{"compound": "U₂O₃Cl₄", "space_group": "P2/m, No. 10", "method": "r2SCAN+rVV10", "total magnetic moment [μB/formula unit]": 0.00}
{"compound": "Ba₂UN₂S₂", "space_group": "I4/mmm, No. 139", "method": "r²SCAN", "total magnetic moment [μB/formula unit]": 0.00}
{"compound": "Co₃AgCu₂", "space_group": "Pm, No. 6", "method": "BLYP", "remark": "another spin order may be lower", "total magnetic moment [μB/formula unit]": 4.84}
{"compound": "NaCa3La3Cd6As6Se5", "space_group": "P3m1", "method": "r²SCAN", "total magnetic moment [μB/formula unit]": 0.00}
{"compound": "LaPd₂P₂", "space_group": "I4/mmm, No. 139", "method": "r²SCAN", "total magnetic moment [μB/formula unit]": 0.00}
{"compound": "Cs₂NbBr₆", "space_group": "Fm-3m, No. 225", "method": "r2SCAN+rVV10", "total magnetic moment [μB/formula unit]": 1.00}
{"compound": "Sr₂Mn₄PbGe₃", "space_group": "Amm2, No. 38", "method": "r²SCAN", "remark": "doubtful: it relaxed to a cell whose proportions differ from the given one's by over 8%; another spin order may be lower", "total magnetic moment [μB/formula unit]": 15.96}
{"compound": "Nd₂MnO₄", "space_group": "I4/mmm, No. 139", "method": "PBE", "remark": "another spin order may be lower", "total magnetic moment [μB/formula unit]": 9.17}
{"compound": "NaTlFe₂Se₄", "space_group": "C2, No. 5", "method": "PBEsol", "total magnetic moment [μB/formula unit]": 0.00}
{"compound": "SrAg₃As₂", "space_group": "R-3m, No. 166", "method": "r²SCAN", "total magnetic moment [μB/formula unit]": 0.00}
{"compound": "Pd2S3", "space_group": "Pmmn", "method": "vdW-DF-cx", "total magnetic moment [μB/formula unit]": 0.00}
{"compound": "Ca₂V₂Ta₂O₉", "space_group": "P-3c1, No. 165", "method": "PBE+U", "total magnetic moment [μB/formula unit]": 0.00}
{"compound": "Mg2CrRuO6", "space_group": "R3", "method": "r2SCAN+U", "total magnetic moment [μB/formula unit]": 0.00}
{"compound": "SrYNiO₄", "space_group": "Pnma, No. 62", "method": "r²SCAN", "remark": "another spin order may be lower", "total magnetic moment [μB/formula unit]": 1.00}
{"compound": "cobalt(II) orthosilicate (Co₂SiO₄)", "space_group": "Imma, No. 74", "method": "HSE06", "total magnetic moment [μB/formula unit]": 0.00}
{"compound": "Pr5Pt2Bi", "space_group": "I4/mcm", "method": "PBEsol", "remark": "4f moments left out", "total magnetic moment [μB/formula unit]": 0.00}
{"compound": "Zr5FeRu4", "space_group": "P4/mmm", "method": "r²SCAN", "total magnetic moment [μB/formula unit]": 0.00}
{"compound": "Ge5Te7", "space_group": "C2/m", "method": "r2SCAN+rVV10", "total magnetic moment [μB/formula unit]": 0.00}
{"compound": "Nb₃MnP₄", "space_group": "Pmm2, No. 25", "method": "r2SCAN+rVV10", "remark": "the magnetic order is undecided", "total magnetic moment [μB/formula unit]": 1.98}
{"compound": "Co₂Ni₂SiGe", "space_group": "P3m1, No. 156", "method": "PBEsol", "total magnetic moment [μB/formula unit]": 0.22}
{"compound": "Ca2FeWO6", "space_group": "Fm-3m", "method": "PBEsol+SOC", "remark": "another spin order may be lower", "total magnetic moment [μB/formula unit]": 4.00}
{"compound": "Li₅HgBi", "space_group": "R3m, No. 160", "method": "r²SCAN", "total magnetic moment [μB/formula unit]": 0.00}
{"compound": "ZrTi₃Ru₄", "space_group": "Im-3m, No. 229", "method": "r²SCAN", "total magnetic moment [μB/formula unit]": 0.00}
{"compound": "CoPt₆In", "space_group": "P4/mmm, No. 123", "method": "PBEsol", "remark": "not the ground state", "total magnetic moment [μB/formula unit]": 3.24}
{"compound": "GeSi₂O₆", "space_group": "C2, No. 5", "method": "r²SCAN", "total magnetic moment [μB/formula unit]": 0.00}
{"compound": "ScCd₃", "space_group": "P6₃/mmc, No. 194", "method": "r²SCAN", "total magnetic moment [μB/formula unit]": 0.00}
{"compound": "BiAsO4", "space_group": "I41/a", "method": "r2SCANh", "total magnetic moment [μB/formula unit]": 0.00}
{"compound": "RuCo₂Cu", "space_group": "I-4m2, No. 119", "method": "PBEsol", "remark": "doubtful: a reported test of magnetic order or of stability may not show what is said of it", "total magnetic moment [μB/formula unit]": 0.35}
{"compound": "Sr₂BC₅", "space_group": "C2, No. 5", "method": "r2SCAN+rVV10", "total magnetic moment [μB/formula unit]": 0.00}
{"compound": "Sn₁₃Ge₄", "space_group": "Fd-3m, No. 227", "method": "r²SCAN", "total magnetic moment [μB/formula unit]": 0.00}
{"compound": "CeZnSbO", "space_group": "P4/nmm, No. 129", "method": "r²SCAN", "remark": "the magnetic order is undecided", "total magnetic moment [μB/formula unit]": 1.0}
{"compound": "HfTiFe₂H₂", "space_group": "Amm2, No. 38", "method": "PBE+rVV10L", "total magnetic moment [μB/formula unit]": 0.46}